Computed values

BaTe$_2$(112) [I4/mcm] covered by Pb(100) [Fm$\bar{3}$m] was studied in r2SCAN+rVV10 (remark: this method failed a lab check: work of separation), where its work of separation equals 0.559 J/m². Within r2SCAN+U, Ba$_3$Mn$_2$ZrO$_9$ (space group P6$_3$/mmc, no. 194) (T = 600 K) is found to have a frequency below which heat is carried (50%) of 61 cm-1 and a frequency below which heat is carried (90%) of 278 cm-1. Within r2SCAN+rVV10 with HSE06 band edges, a NiWO$_4$(010) [P2/c]/TeO$_2$(101) [P4$_1$2$_1$2] heterostructure is found to have a valence offset (film less substrate) of 0.10 eV and a conduction offset (film less substrate) of -0.14 eV. Fe$_2$Al$_2$Sb$_2$O$_9$ (space group Pbam, no. 55) (temperature: 300, mass of: Sb, mass: 209.0) was studied in Boltzmann equation in r2SCAN+U, with Sb's mass set to 209 (remark: without scattering by spins), where its mean lattice thermal conductivity at 300 K by the Boltzmann equation in r2SCAN+U, with one element's mass changed equals 9.31 W/(m K), its lattice thermal conductivity in its best direction at 300 K by the Boltzmann equation in r2SCAN+U, with one element's mass changed equals 11.22 W/(m K), its lattice thermal conductivity in its worst direction at 300 K by the Boltzmann equation in r2SCAN+U, with one element's mass changed equals 8.03 W/(m K), its ratio of the best direction's lattice thermal conductivity to the worst's at 300 K by the Boltzmann equation in r2SCAN+U, with one element's mass changed equals 1.40, its mean lattice thermal conductivity with one isotope of each element at 300 K by the Boltzmann equation in r2SCAN+U, with one element's mass changed equals 9.39 W/(m K) and its lattice thermal conductivity along a at 300 K by the Boltzmann equation in r2SCAN+U, with one element's mass changed equals 8.03 W/(m K). Ba$_3$Si$_3$ON$_5$Cl (space group Cc, no. 9) was studied in r2SCAN, where its mean electron mass equals 0.67 electron masses. Within r2SCAN, IrCuIn$_4$ (space group P4/mmm, no. 123) is found to have a wavelength (dip in reflectance) of 490 nm and a reflectance (dip in reflectance) of 49 %. Ti$_2$MnFe (space group Fm$\bar{3}$m, no. 225) was studied in r2SCAN, where its net moment equals 0.48 μB per atom. Within HSE06 + spin-orbit coupling, holes in Ag$_2$SO$_3$ (space group P2$_1$/c, no. 14) is found to have a Seebeck coefficient at 300 K (doping 1e+18 per cm³) of 623 μV/K, a Seebeck coefficient at 300 K (doping 1e+19 per cm³) of 425 μV/K, a Seebeck coefficient at 300 K (doping 1e+20 per cm³) of 232 μV/K and a Seebeck coefficient at 300 K (doping 1e+21 per cm³) of 72 μV/K. Cu3VTe3Se (space group R3m) was studied in r2SCAN, where its hole mass (in the ab plane) equals 0.41 m_e and its hole mass (along c) equals 0.74 m_e. Within HSE06, NaCuSe$_2$ (space group P2$_1$/c, no. 14) is found to have a calculated least direct gap of 1.61 eV and a calculated band gap with spin-orbit coupling of 1.17 eV. Ag$_2$AsOF$_5$ (space group Imm2, no. 44) was studied in r2SCAN (remark: has imaginary modes), where its most imaginary phonon frequency equals -54 cm-1, its highest phonon frequency equals 842 cm-1 and its highest longitudinal phonon frequency at gamma equals 841 cm-1. AsGaS4 (space group P2_1/c) was studied in r2SCAN+rVV10, where its calculated layer band gap equals 2.16 eV. Within r2SCAN, SrBOF$_3$ (space group P2$_1$/c, no. 14) (T = 300 K) is found to have a lattice thermal conductivity within one 100 nm grain (a) of 1.5 W/(m K), a lattice thermal conductivity within one 100 nm grain (b) of 1.1 W/(m K) and a lattice thermal conductivity within one 100 nm grain (c) of 3.3 W/(m K). Within r2SCAN, Ni$_5$Rh$_6$Ir (space group Cmmm, no. 65) is found to have a sizes of spin moments (with spin-orbit coupling, Ni) of 0.88 μB, a sizes of spin moments (with spin-orbit coupling, Rh) of 0.56 μB, a sizes of spin moments (with spin-orbit coupling, Ir) of 0.31 μB and a net spin moment (with spin-orbit coupling) of 7.63 μB per formula unit. A lithium substitutional on calcium (Li$_\text{Ca}$) in Ca$_2$PtSnO$_6$ (space group P2$_1$/c, no. 14) (in the growth environment that most promotes this defect) was studied in r2SCAN with HSE06 band edges (remark: further charges may be stable), where its formation energy with Fermi level at valence band top (charge 0) equals 1.82 eV and its formation energy with Fermi level at valence band top (charge -1) equals 2.27 eV. Within PBEsol, NaNbN$_2$ (space group R$\bar{3}$m, no. 166) is found to have a lowest optical phonon at the zone centre (negative if imaginary) of -89.08 cm⁻¹. Sr$_2$AgGa (space group P4/mmm, no. 123) was studied in r2SCAN, where its Drude plasma energy (mean over directions) equals 4.416 eV, its Drude plasma energy (in the basal plane) equals 4.637 eV, its Drude plasma energy (along c) equals 3.937 eV, its resistivity times mean free path, ρλ (mean over directions) equals 14.79 10⁻¹⁶ Ω m², its resistivity times mean free path, ρλ (in the basal plane) equals 14.77 10⁻¹⁶ Ω m² and its resistivity times mean free path, ρλ (along c) equals 14.82 10⁻¹⁶ Ω m². Te vacancy in Ge2TeSe (space group R3m) was studied in DD-RSH-CAM, where its transition level above valence band (0/-1) equals 0.01 eV, its transition level below conduction band (0/-1) equals 0.35 eV, its transition level above valence band (-1/-2) equals 0.04 eV and its transition level below conduction band (-1/-2) equals 0.32 eV. C26H32Cl2N4NiO2 (space group P-1) was studied in r2SCAN+rVV10, where its nearest neighbours (H–O) equals 0.98 Å, its nearest neighbours (N–H) equals 1.01 Å, its nearest neighbours (H–C) equals 1.08 Å, its nearest neighbours (C–C) equals 1.39 Å, its nearest neighbours (Ni–O) equals 2.05 Å and its nearest neighbours (H–Cl) equals 2.13 Å. Within r2SCAN+U, Co$_3$TeO$_6$ (space group R3, no. 146) is found to have a sizes of spin moments (with spin-orbit coupling, Co) of 2.58 μB. Within r2SCAN, NiPd$_4$AlAs (space group P4/mmm, no. 123) is found to have an interband ε2 (0.5 eV) of 18, an interband ε2 (0.75 eV) of 42, an interband ε2 (1 eV) of 63, an interband ε2 (1.25 eV) of 83, an interband ε2 (1.5 eV) of 45 and an interband ε2 (2 eV) of 21. Sr$_2$Pd$_6$GaAs (space group R$\bar{3}$m, no. 166) was studied in r2SCAN, where its volume equals 21.1 Å³ per atom. Within r2SCAN, K$_6$PaO$_6$ (space group R$\bar{3}$, no. 148) is found to have a net spin moment (with spin-orbit coupling) of 0.58 μB per formula unit. VCrRbO3F3 (space group Pnma) was studied in r2SCAN+U, where its energy of formation equals -2.74 eV per atom.